Computed values

With r²SCAN+rVV10, we obtain for trigonal Nb3B2 (space group P-3m1, No. 164) an a-axis plasma frequency of 4.26 eV, an ωp,b of 4.26 eV, an intraband plasma frequency for c-axis polarisation of 3.21 eV and a largest principal value of the plasma frequency tensor of 4.26 eV. Calculations on cubic Nb2Ru6B (space group Fm-3m, No. 225) with r²SCAN+rVV10 yield an a-axis plasma frequency of 4.93 eV, an ωp,b of 4.93 eV, an intraband plasma frequency for c-axis polarisation of 4.93 eV and a largest principal value of the plasma frequency tensor of 4.93 eV.